{"formula": "monoclinic Y2GeRuO8", "sg": "C2", "xc": "r2SCAN", "Curie Weiss temperature [K]": -90}
{"formula": "orthorhombic AgGa intermetallic", "sg": "Pmmn", "xc": "r2SCAN", "colour CIELAB (L*)": 89, "colour CIELAB (a*)": 2, "colour CIELAB (b*)": 0.00, "colour CIELAB (C*)": 2}
{"formula": "YSi(010) [Cmcm] grown on Cu(100) [Fm-3m], fit 4", "xc": "r2SCAN+rVV10", "work of separation [J/m²]": 2.18, "shortest distance across [Å]": 2.56, "contact potential [eV]": -2.11}
{"formula": "NASICON-type AgSn2P3O12", "xc": "r2SCAN", "bulk modulus [GPa]": 138}
{"formula": "B2 HfCo", "sg": "Pm-3m", "case": "double counting: fixed, bands: pbesol, kelvin: 600", "xc": "PBEsol+DMFT at 600 K with a fixed double counting", "magnetic ions' share of the states at the poorer edge of the gap by DMFT, taken as 0 if there is no gap or a wide band sets it [%]": 0.00}
{"formula": "wurtzite gallium(III) nitride", "sg": "P6_3mc", "case": "complex of an As substitutional on N and interstitial F", "xc": "HSE06", "remark": "As_N–F_i can rearrange into a lower defect; the host may rearrange around As_N–F_i(+3)", "metastable transition level above valence band (+3/+2) [eV]": 1.05, "metastable transition level below conduction band (+3/+2) [eV]": 2.15}
{"formula": "Ag2Zr(SeO3)2F2", "sg": "Cmce", "case": "S on F's site, site 8f at 0 0.09 0.12", "xc": "HSE06", "transition level above valence band (+1/-1) [eV]": 1.66, "transition level below conduction band (+1/-1) [eV]": 2.10}
{"formula": "orthorhombic LiSi2N3", "sg": "Cmc2_1", "case": "Li-on-Si antisite defect", "xc": "r2SCAN with HSE06 band edges", "zero phonon line (electron capture at charge -2) [eV]": 3.15, "relaxation energy (electron capture at charge -2) [eV]": 0.91, "mean phonon energy (electron capture at charge -2) [meV]": 86, "lower bound on the Huang Rhys factor (electron capture at charge -2)": 10.5, "classical barrier to nonradiative capture (electron capture at charge -2) [eV]": 1.39, "emission peak if radiative (electron capture at charge -2) [eV]": 2.25}
{"formula": "huntite-type erbium aluminum borate", "xc": "r2SCAN shifted to the HSE06 gap", "remark": "4f levels left out", "onset of direct absorption at 1 per μm [eV]": 7.65, "calculated onset above band gap [eV]": 0.07, "onset of direct absorption at 10 per μm [eV]": 8.31, "direct absorption at 589 nm [per μm]": 0.00, "efficiency of an ideal solar cell 0.5 μm thick by direct absorption [%]": 0.0}
{"formula": "tetragonal bismuth gallium aluminum selenide BiGaAlSe4", "sg": "P4/nnc", "case": "600 K", "xc": "r2SCAN+rVV10", "frequency below which heat is carried (50%) [cm-1]": 25, "frequency below which heat is carried (90%) [cm-1]": 133}
{"formula": "monoclinic CaBF5", "sg": "C2/c", "xc": "r2SCAN", "electrons per atom (filled shells, B 2p)": 0.8, "band centre from the valence band top (filled shells, B 2p) [eV]": -5.46, "electrons per atom (filled shells, F 2p)": 5.6, "band centre from the valence band top (filled shells, F 2p) [eV]": -2.58}
{"formula": "cubic Co21Ge2B6", "sg": "Fm-3m", "xc": "PBEsol", "volume [Å³/atom]": 9.4}
{"formula": "cubic Mg17Al12 intermetallic", "sg": "I-43m", "xc": "r2SCAN", "states at the Fermi level per eV per atom of its element (Al 3p)": 0.33}
{"formula": "orthorhombic barium strontium magnesium phosphide BaSrMgP2", "sg": "Cmc2_1", "case": "free holes", "xc": "HSE06 with spin–orbit coupling", "Seebeck coefficient at 900 K (doping 1e+18 per cm³) [μV/K]": 689, "Seebeck coefficient at 900 K (doping 1e+19 per cm³) [μV/K]": 491, "Seebeck coefficient at 900 K (doping 1e+20 per cm³) [μV/K]": 298, "Seebeck coefficient at 900 K (doping 1e+21 per cm³) [μV/K]": 126}
{"formula": "monoclinic MgTiVP3O12", "sg": "Cc", "xc": "r2SCAN+U shifted to the HSE06 gap", "refractive index at 589 nm (at 52° from c)": 1.81, "refractive index at 589 nm (along b)": 1.82, "refractive index at 589 nm (at 17° from a)": 1.90}
{"formula": "monoclinic Cs4Mn3AsF15", "sg": "P2_1/m", "xc": "r2SCAN+U", "largest atomic moment [μB]": 4.28, "magnetisation [T]": 0.00, "lead of parallel spins over the best other order [meV per magnetic atom]": -19}
{"formula": "BaAu4Ge3", "sg": "P4/mmm", "xc": "r2SCAN", "volume [Å³/atom]": 21.6}
{"formula": "La3V2N6", "sg": "I4/mmm", "xc": "PBEsol", "density of states within about 0.4 eV of the Fermi level [states/eV per atom]": 0.235}
{"formula": "tetragonal CdCsCl2Br", "sg": "P4/mmm", "xc": "HSE06", "calculated smallest direct gap [eV]": 3.045, "shear modulus (Hill average) [GPa]": 14.44, "Young's modulus (Hill average) [GPa]": 37.43, "elastic constant C11 [GPa]": 54.52, "elastic constant C12 [GPa]": 21.47, "elastic constant C13 [GPa]": 17.77}
{"formula": "monoclinic yttrium scandium telluride YScTe3(10-2)", "sg": "P2_1/m", "case": "terminated by Te over Te and Sc, from the bulk band edges", "xc": "HSE06", "surface electron affinity [eV]": 4.55}
{"formula": "trigonal La3As2Sb", "sg": "P-3m1", "xc": "vdW-DF3-opt2", "volume [Å³/atom]": 30.8}
{"formula": "Zn2(AsO4)(OH)", "sg": "P-1", "xc": "HSE06", "calculated least direct gap [eV]": 4.59, "calculated band gap with spin-orbit coupling [eV]": 4.51}
{"formula": "orthorhombic V3Rh2Ir intermetallic", "sg": "Ima2", "xc": "r2SCAN", "magnetisation [T]": 0.12, "spin polarisation at Fermi level [%]": 0.0}
{"formula": "n = 2 Ruddlesden–Popper Ti2Sr3O7(101)", "case": "terminated by half a layer of Sr over O, Sr and O, from the bulk band edges", "xc": "r2SCAN", "surface ionization energy [eV]": 4.30}
{"formula": "orthorhombic AlGa4Sb3As2", "sg": "Imm2", "xc": "r2SCAN", "remark": "without LO-TO splitting", "highest zone-center phonon [cm-1]": 327}
{"formula": "hexagonal tantalum osmium silicide TaOsSi", "sg": "P-62m", "xc": "r2SCAN", "shear modulus [GPa]": 119, "Young's modulus [GPa]": 314}
{"formula": "ThTaN3", "sg": "Pm-3m", "xc": "r2SCAN", "energy above hull [meV/atom]": 227, "cohesive energy [eV/atom]": 7.14, "density [g/cm³]": 11.42, "formation energy with spin-orbit coupling [eV/atom]": -1.479}
{"formula": "La4SbO4Cl", "sg": "Cmmm", "case": "gap: HSE06, wavelength: 193, period: 100, width: 30, height: 150", "xc": "r2SCAN with the gap of HSE06, with independent particles", "film's refractive index n at 193 nm": 2.47, "film's extinction coefficient k at 193 nm": 1.31}
{"formula": "monoclinic MoWY2Si2C", "sg": "Cm", "case": "ε_[001] = +1%, uniaxial", "xc": "PBEsol", "density of states within about 0.2 eV of the Fermi level [states/eV per atom]": 0.264, "energy relative to the unstrained cell [meV/atom]": 0.828, "uniaxial stress, positive in tension [GPa]": 1.550}
{"formula": "monoclinic strontium indium protactinium oxide SrInPaO5", "sg": "C2/c", "xc": "r2SCAN", "hole mass (at 7° from the normal to the bc plane) [m_e]": 0.74, "hole mass (along b) [m_e]": 1.8, "hole mass (at 7° from c) [m_e]": 8.6}
{"formula": "tetragonal AgZnIn4 intermetallic", "sg": "I422", "xc": "r2SCAN", "shear modulus [GPa]": 17, "Young's modulus [GPa]": 47}
{"formula": "interface of Ga0.6875Al0.3125Sb with In0.1875Al0.8125As0.5625Sb0.4375, pseudomorphic on GaSb(001)", "xc": "HSE06 with spin–orbit coupling", "hole barrier from the first layer into the second [eV]": 0.476, "calculated first layer's gap [eV]": 0.984, "calculated second layer's gap [eV]": 1.355}